rhombohedral SnCa3Te2Br4 (R3m, No. 160) by r²SCAN with the gap of HSE06, with independent particles -> k_film(193 nm) 0.86, thin-film refractive index (n) at λ = 193 nm 1.65
rhombohedral Co7Ta6 (R-3m, No. 166) by r²SCAN, with independent particles -> k_film(193 nm) 2.43, thin-film refractive index (n) at λ = 193 nm 1.55
AsTe3 (R-3m) by r²SCAN+rVV10, with independent particles -> k_film(193 nm) 0.43, thin-film refractive index (n) at λ = 193 nm 1.66, thickness giving an optical density (OD) of 3 at a wavelength of 193 nm 247 nm